First-principles data

crystal & space group & functional & result \\
\hline
monoclinic Ca2LaYAl4Si4 & C2/m & MACE-MPA-0 (machine-learned potential) & unit cell volume (Z = 2) 532.9 Å³; volume per atom 22.20 Å³ \\
hexagonal LaTiZr6 & P-6m2 & r2SCAN & unit cell volume (Z = 1) 191.4 Å³; volume per atom 23.93 Å³ \\